Calculated properties

Formula	Symmetry	Case	Functional	Remark	Formation energy with Fermi level in mid gap [eV]
trigonal Bi4Mg5Ba	P-3m1, #164	barium on the magnesium site, site 1b at 0 0 0.5, in the growth that favours it most	r2SCAN+rVV10 with HSE06 band edges	-	0.81
cubic RuYNaH6	F-43m, #216	missing yttrium atom, in the growth that favours it most	r2SCAN with HSE06 band edges	further charges may be stable	6.70
triclinic Te2O3F2	P-1, #2	missing tellurium atom, site 2i at 0.12 0.4 0.22, in the growth that favours it most	r2SCAN+rVV10 with HSE06 band edges	-	3.47
cubic Hf3N4	-	hydrogen interstitial, in the growth that favours it most	r2SCAN with HSE06 band edges	-	1.85